Calculations on Sc2CuAuSn2 (Pm) with DFT-r2SCAN yield a plasma frequency of 0.87 eV, a r.m.s. Fermi speed of 2.41 ×10⁵ m/s, a figure of merit ρ0λ of 170 ×10⁻¹⁶ Ω m², an ωp,min of 0.77 eV, a plasma frequency along the direction where it is highest of 0.98 eV and a product of resistivity and electron mean free path along the most favourable axis of 144 ×10⁻¹⁶ Ω m².
With DFT-r2SCAN, we obtain for BaY4Zn5 (P4/mmm) a plasma frequency of 3.48 eV, a r.m.s. Fermi speed of 3.69 ×10⁵ m/s, a figure of merit ρ0λ of 16.6 ×10⁻¹⁶ Ω m², an ωp,min of 2.41 eV, a plasma frequency along the direction where it is highest of 3.90 eV and a product of resistivity and electron mean free path along the most favourable axis of 13.3 ×10⁻¹⁶ Ω m².